Calculated properties

BaMg2O3 (Immm, no. 71)
functional: hybrid DFT (HSE06)
calculated smallest direct gap: 4.928 eV

HgSbAs (R3m, no. 160)
functional: TASK
density of states within about 0.2 eV of the Fermi level: 0.203 states/eV per atom
mean Fermi velocity: 7.896 10⁵ m/s

FeNi5 (P4/mmm, no. 123)
functional: DFT (r2SCAN)
lowest optical phonon at the zone centre (negative if imaginary): 108.9 cm⁻¹

UOI3 (C2/m, no. 12)
functional: r2SCAN+rVV10 shifted to the HSE06 gap
refractive index at 589 nm (at 38° from c): 2.77
refractive index at 589 nm (at 14° from b): 2.79
refractive index at 589 nm (at 7° from a): 3.36

Hf6O2N (P-31m, no. 162)
functional: DFT (r2SCAN)
density: 13.43 g/cm³
energy above competing phases: 46 meV/atom
cohesive energy: 7.11 eV/atom
states at Fermi level: 0.24 per eV per atom

CrTiN (P4/nmm, no. 129)
functional: r2SCAN + spin-orbit coupling
magnetic anisotropy constant: -0.16 MJ/m³
magnetic anisotropy energy: -0.032 meV per magnetic atom

Ni2SiO4 (Fd-3m, no. 227), temperature: 300, grain: 20
functional: Boltzmann equation in the hybrid HSE06
remark: without scattering by spins
mean lattice thermal conductivity at 300 K by the Boltzmann equation in HSE06: 25.94 W/(m K)
lattice thermal conductivity in its worst direction at 300 K by the Boltzmann equation in HSE06: 25.94 W/(m K)
ratio of the best direction's lattice thermal conductivity to the worst's at 300 K by the Boltzmann equation in HSE06: 1.00
mean lattice thermal conductivity in HSE06 at 300 K in grains of 20 nm: 6.8 W/(m K)

Pu3Cl3F5 (P-62m, no. 189)
functional: DFT (r2SCAN)
calculated whole band gap of the insulating spin: 5.76 eV

C12H8CuI2N2O4 (P2_1/c, no. 14)
functional: hybrid DFT (HSE06)
sizes of the largest moments within atomic spheres (Cu): 0.71 μB

Cs2LaUSe4 (P2/m, no. 10)
functional: r2SCAN+rVV10
electron mass (at 6° from a): 0.39 m_e
electron mass (along b): 0.44 m_e
electron mass (at 6° from the normal to the ab plane): 0.63 m_e

Rb2LiEuBr6 (Fm-3m)
functional: r2SCAN+rVV10
calculated least direct gap: 0.24 eV

C4H6ClLiN2 (Pca2_1, no. 29)
functional: r2SCAN+rVV10
shear modulus: 4.0 GPa
Young's modulus: 10.3 GPa
Poisson ratio: 0.30
density: 1.22 g/cm³
hydrostatic bulk modulus: 7.6 GPa
universal anisotropy index: 1.7

La2Ru12P7 (P-6, no. 174)
functional: DFT (r2SCAN)
plasma frequency: 1.94 eV
rms Fermi velocity: 2.22 ×10⁵ m/s
resistivity times mean free path: 31.6 ×10⁻¹⁶ Ω m²
lowest plasma frequency: 1.29 eV
highest plasma frequency: 2.83 eV
resistivity times mean free path along best axis: 16.0 ×10⁻¹⁶ Ω m²

VRuAs (F-43m), S on As's site
functional: r2SCAN with HSE06 band edges
remark: further charges may be stable
transition level above valence band (+1/0): 1.16 eV
transition level below conduction band (+1/0): 0.01 eV

V5MoFe4 (P4/mmm, no. 123)
functional: DFT (r2SCAN)
volume: 13.1 Å³/atom

AgSnGe2Te4 (P2/m, no. 10)
functional: r2SCAN+rVV10
shear modulus: 24.9 GPa
Young's modulus: 65.1 GPa
Poisson ratio: 0.31
density: 6.85 g/cm³
hydrostatic bulk modulus: 56.7 GPa
universal anisotropy index: 1.2

Ga2Se2S (Cc)
functional: DFT (r2SCAN)
electron mass (normal to the ab plane): 0.19 m_e
electron mass (along b): 0.26 m_e
electron mass (along a): 0.28 m_e

CaB2O4 (Pbcn, no. 60)
functional: DFT (r2SCAN)
mean Bader basin volume (Ca): 11.9 Å³
mean Bader basin volume (B): 1.5 Å³
mean Bader basin volume (O): 15.5 Å³

HfGeO4 (I-4m2, no. 119)
functional: AM05
hole mass (harmonic mean over directions): 3.693 m_e
shear modulus (Hill average): 61.65 GPa
Young's modulus (Hill average): 166.9 GPa
elastic constant C11: 336.1 GPa
elastic constant C12: 102.6 GPa

BeB2O4 (I-42d, no. 122)
functional: hybrid DFT (HSE06)
volume: 6.5 Å³/atom

Mg6As (Pm, no. 6)
functional: DFT (r2SCAN)
formation energy: -0.23 eV/atom

HgCdO2(11-1)/ScF3(110)
functional: r2SCAN+rVV10
work of separation: 0.77 J/m²
shortest distance across: 2.04 Å
interface dipole: -2.40 eV

W4Si3 (P4mm, no. 99)
functional: DFT (r2SCAN)
density: 13.61 g/cm³
energy above competing phases: 3 meV/atom
cohesive energy: 6.75 eV/atom
states at Fermi level: 0.25 per eV per atom

Ga7P3Bi2Sb2 (R3m)
functional: DFT (PBEsol)
lowest optical phonon at the zone centre (negative if imaginary): 22.89 cm⁻¹